DFT results

monoclinic titanium nickel arsenide (Ti2NiAs) in P21/m, #11, (010) slab, thickness t = 3.6 Å | PBEsol+DMFT | electronic specific heat coefficient C_el/T 22.216 mJ/(mol K²)
tetragonal intermetallic TaRuCu2 in I4/mmm, #139 | PBEsol+DMFT | electronic specific heat coefficient C_el/T 4.300 mJ/(mol K²)
orthorhombic intermetallic SrAg3Al in Cmcm, #63 | DFT (r2SCAN) | energy above hull (E_hull) 68 meV per atom | cohesive energy (E_coh) 3.00 eV/atom | Fermi-level density of states 0.37 per eV per atom | unenhanced Sommerfeld coefficient γ 4.40 mJ/(mol K²) | mass density 6.72 g/cm³
ZrNi2P2 in I4/mmm | PBEsol+DMFT | electronic specific heat coefficient C_el/T 4.105 mJ/(mol K²)
Sc3AuO in P4/mbm | DFT (r2SCAN) | energy above hull (E_hull) 36 meV per atom | cohesive energy (E_coh) 5.42 eV/atom | Fermi-level density of states 0.45 per eV per atom | unenhanced Sommerfeld coefficient γ 5.35 mJ/(mol K²) | mass density 6.98 g/cm³ | E_form (SOC) -1.775 eV/atom
monoclinic calcium titanium niobium oxide (Ca2TiNbO6) in P21/m, #11 | DFT (r2SCAN) | energy above hull (E_hull) 18 meV per atom | cohesive energy (E_coh) 6.50 eV/atom | Fermi-level density of states 0.27 per eV per atom | unenhanced Sommerfeld coefficient γ 6.3 mJ/(mol K²) | mass density 4.49 g/cm³
Ti4AuIn in Cmmm | DFT (r2SCAN) | energy above hull (E_hull) 56 meV per atom | cohesive energy (E_coh) 4.38 eV/atom | Fermi-level density of states 0.63 per eV per atom | unenhanced Sommerfeld coefficient γ 9.00 mJ/(mol K²) | mass density 7.92 g/cm³ | E_form (SOC) -0.303 eV/atom
tetragonal ZrS (zirconium monosulfide) in P4/nmm, #129 | DFT (r2SCAN) | C_V at 50 K 11.8 J/(mol K) | C_V at 100 K 27.2 J/(mol K) | C_V at 200 K 41.4 J/(mol K) | C_V at 298 K 45.6 J/(mol K) | C_V at 600 K 48.8 J/(mol K) | C_V at 1000 K 49.4 J/(mol K)
La2Rh4ZnSn3 in P-4m2 | DFT (r2SCAN) | energy above hull (E_hull) 27 meV per atom | cohesive energy (E_coh) 4.85 eV/atom | Fermi-level density of states 0.69 per eV per atom | unenhanced Sommerfeld coefficient γ 16.3 mJ/(mol K²) | mass density 8.73 g/cm³ | E_form (SOC) -0.759 eV/atom
Cs5Au2HCl in Cmcm | r2SCAN+rVV10 | energy above hull (E_hull) 63 meV per atom | cohesive energy (E_coh) 2.36 eV/atom | Fermi-level density of states 0.44 per eV per atom | unenhanced Sommerfeld coefficient γ 9.27 mJ/(mol K²) | mass density 5.20 g/cm³ | E_form (SOC) -0.653 eV/atom
orthorhombic scandium nickel boride (Sc2Ni3B6) in Cmmm, #65 | DFT (r2SCAN) | energy above hull (E_hull) 10 meV per atom | cohesive energy (E_coh) 6.00 eV/atom | Fermi-level density of states 0.40 per eV per atom | unenhanced Sommerfeld coefficient γ 10.3 mJ/(mol K²) | mass density 5.21 g/cm³
FePO4·H2O in C2/c | r2SCAN+U | C_V at 50 K 14.4 J/(mol K) | C_V at 100 K 45.9 J/(mol K) | C_V at 200 K 94.5 J/(mol K) | C_V at 298 K 124.2 J/(mol K) | C_V at 600 K 172.8 J/(mol K) | C_V at 1000 K 197.1 J/(mol K)